Formula  Space group  System  Method  Result
chromium tin ruthenium oxide CrSnRuO6  P42nm, No. 102  Mössbauer hyperfine parameters of 99Ru  r2SCAN meta-GGA  isomer shift against Ru metal (Ru) -0.01 mm/s; quadrupole coupling (Ru) 0.33 mm/s; field gradient Vzz (Ru) 4.29 ×10²¹ V/m²; field gradient's asymmetry (Ru) 0.35
K2H2Po  C2/c, No. 15  -  r2SCAN+rVV10  calculated least direct gap 3.34 eV; calculated band gap with spin-orbit coupling 2.79 eV